Calculated properties

* tetragonal Sn2SbO6 (space group P4_2/mnm): r2SCAN net magnetization 0.00 μB/atom
* rhombohedral Cr2SnC (space group R3m): rMS-RPBEl net magnetization 1.08 μB/atom
* cubic BaSrCaMoO6 (space group F-43m): r2SCAN+rVV10 net magnetization 0.00 μB/atom
* 2H-VS2: r2SCAN+rVV10+SOC net magnetization 0.32 μB/atom
* MnCoNiIn (space group F-43m): r2SCAN net magnetization 1.31 μB/atom
* FeIr3Ga2 (space group P4/mmm): PBEsol net magnetization 0.66 μB/atom
* Ti3Ge (space group I-4): r2SCAN (remark: the magnetic order is undecided) net magnetization 0.00 μB/atom
* orthorhombic KPdRhF6 (space group Imma): r2SCAN net magnetization 0.00 μB/atom
* cubic MnGa4 (space group Im-3m), at 4 GPa: HSE06 net magnetization 0.00 μB/atom
* orthorhombic BaCu2O3 (space group Cmmm): r2SCAN+U net magnetization 0.00 μB/atom
* tetragonal CaPbTeO6 (space group P4_2nm): r2SCAN+rVV10 net magnetization 0.00 μB/atom
* cubic Nb3Zn3N (space group Fd-3m): r2SCAN net magnetization 0.00 μB/atom